Computed values

Cr2PdTe6 (P-31m), +0.5% uniaxial strain along [11-20]; rev-vdW-DF2; mean transverse strain: -0.207 %
rutile vanadium dioxide, +2% uniaxial strain along [110]; r²SCAN; mean transverse strain: -0.260 %